CaSnI4 (C2/m); r2SCAN+rVV10 (remark: without LO-TO splitting); highest-frequency Γ mode without LO–TO splitting: 195 cm-1
S4Te2Zr3 (P3m1), biaxial ε∥ = -3%, (0001) plane; r2SCAN+D3(BJ) (remark: without LO-TO splitting); highest-frequency Γ mode without LO–TO splitting: 353 cm-1
Nb3Pt2V3 (R32); DFT (PBEsol) (remark: without LO-TO splitting); highest-frequency Γ mode without LO–TO splitting: 289 cm-1
Pt2ZnZr (P4/mmm); BLYP (remark: without LO-TO splitting); highest-frequency Γ mode without LO–TO splitting: 176 cm-1
B2HfPt2 (I4/mmm); MACE-MPA-0 (machine-learned potential) (remark: without LO-TO splitting); highest-frequency Γ mode without LO–TO splitting: 656 cm-1
FI2La (P63/mmc); rVV10 (remark: without LO-TO splitting); highest-frequency Γ mode without LO–TO splitting: 262 cm-1
Cd2Hg2Mg2S5Te (C2), -3% [010] uniaxial strain; HSE06 hybrid DFT (remark: without LO-TO splitting); highest-frequency Γ mode without LO–TO splitting: 335 cm-1
Cd2Hg2SeTe3 (R3m); PET-OMAD-S (machine-learned potential) (remark: without LO-TO splitting); highest-frequency Γ mode without LO–TO splitting: 178 cm-1
B3Ir2 (P63/mmc); PET-OMAD-S (machine-learned potential) (remark: without LO-TO splitting); highest-frequency Γ mode without LO–TO splitting: 660 cm-1
ZnInGaTeS3 (P1); r2SCAN+rVV10 (remark: without LO-TO splitting); highest-frequency Γ mode without LO–TO splitting: 341 cm-1
InScTe3Zn (Cmcm); r2SCAN+rVV10 (remark: without LO-TO splitting); highest-frequency Γ mode without LO–TO splitting: 231 cm-1
As2BaO8Ru (P-3); r2SCAN meta-GGA (remark: without LO-TO splitting); highest-frequency Γ mode without LO–TO splitting: 896 cm-1
LuO6Sc2Y (P-3m1); MACE-MPA-0 (machine-learned potential) (remark: without LO-TO splitting); highest-frequency Γ mode without LO–TO splitting: 656 cm-1
CNb2 (P-3m1); SevenNet-l3i5 (machine-learned potential) (remark: without LO-TO splitting); highest-frequency Γ mode without LO–TO splitting: 615 cm-1
Sr4HfZr3O12 (P-1); r2SCAN meta-GGA (remark: without LO-TO splitting); highest-frequency Γ mode without LO–TO splitting: 794 cm-1
HfTiC (Fmmm); DFT (PBEsol) (remark: without LO-TO splitting); highest-frequency Γ mode without LO–TO splitting: 534 cm-1
AuNi4Sc (F-43m), +3.6% [111] uniaxial strain; DFT (PBEsol) (remark: without LO-TO splitting); highest-frequency Γ mode without LO–TO splitting: 364 cm-1
F12K2OZr3 (R-3m); r2SCAN meta-GGA (remark: without LO-TO splitting); highest-frequency Γ mode without LO–TO splitting: 667 cm-1
SrRhGa (P4/nmm); r2SCAN meta-GGA (remark: without LO-TO splitting); highest-frequency Γ mode without LO–TO splitting: 228 cm-1
AlB2-type B2Sc (P6/mmm), biaxial ε∥ = -1.6%, (0001) plane; HSE06 hybrid DFT (remark: without LO-TO splitting); highest-frequency Γ mode without LO–TO splitting: 877 cm-1
NTa2 (P63/mmc); r2SCAN meta-GGA (remark: without LO-TO splitting); highest-frequency Γ mode without LO–TO splitting: 584 cm-1
Rh3Ir (Pm-3m); PET-OMat-S (machine-learned potential) (remark: without LO-TO splitting); highest-frequency Γ mode without LO–TO splitting: 214 cm-1
MoW3 (Immm), +2% biaxial strain in the (010) plane, other dimensions held; r2SCAN meta-GGA (remark: without LO-TO splitting); highest-frequency Γ mode without LO–TO splitting: 237 cm-1
rocksaline MgMoN2, biaxial ε∥ = +4.5%, (10-10) plane; DFT (PBEsol) (remark: without LO-TO splitting); highest-frequency Γ mode without LO–TO splitting: 721 cm-1